Computed values

At the r²SCAN+rVV10 level, graphite (C) in P63/mmc shows a unit cell volume (4 atoms) of 34.89 Å³.

According to optPBE-vdW, CaNbO3 (calcium niobium oxide) in R-3m has a cell volume V (hexagonal axes, Z = 3) of 195.6 Å³.

According to DFT-r2SCAN, Li4MnFe3(BO3)4 in P1 has a conventional cell volume of 229.4 Å³ and a number of atoms in the cell of 24.

At the DFT-r2SCAN level, the Pd-Ag compound Pd7Ag2 in P-31m shows a conventional cell volume of 138.6 Å³ and a number of atoms in the cell of 9.

At the revTPSS level, α-Zn3P2 in P42/nmc shows a unit-cell volume of 721.6 Å³ and a number of formula units Z of 8.

At the MACE-MPA-0 (machine-learned potential) level, CsAlCl2Br2 in R3m shows a unit cell volume (hexagonal axes, 18 atoms) of 558.8 Å³.

According to DFT-HSE06, Mg2SnZn2O5 in R3m has a volume of the unit cell (hexagonal axes) of 388.4 Å³, a number of atoms in the cell of 30 and a volume per atom of 12.95 Å³.

According to DFT (LDA), TiTe2Se in P2_1/m has a volume of the unit cell (Z = 2) of 189.2 Å³.

According to DFT-PBEsol, MnFe3N4 in Amm2 has a volume of the unit cell of 146.4 Å³ and a number of formula units Z of 2.

According to PET-MAD-S 1.6 (machine-learned potential), In3AlPN3 in P3m1 has a cell volume V (Z = 1) of 132.5 Å³ and a volume per atom of 16.57 Å³.

At the r²SCAN+rVV10 level, RbCoOBr2 in Pbcm shows a volume of the conventional unit cell of 509.0 Å³ and a number of formula units Z of 4.

According to HSE06+D3, H2P2ZrO6 in P-3 has a conventional cell volume (Z = 1) of 141.5 Å³.

At the rMS-RPBEl level, ReMoSe4 (rhenium molybdenum selenide) in Cmmm shows a conventional cell volume (Z = 2) of 252.1 Å³.

At the SevenNet-l3i5 (machine-learned potential) level, FeSi-type RuGe shows a unit cell volume of 117.9 Å³ and a number of formula units Z of 4.

At the DFT-PBEsol level, MgBi2O6 (magnesium bismuth oxide) in C2/m shows a conventional cell volume (Z = 2) of 247.9 Å³.

According to SevenNet-0 (machine-learned potential), AgGa3 in P63/mmc has a unit-cell volume of 149.1 Å³, a number of atoms in the cell of 8 and a volume per atom of 18.64 Å³.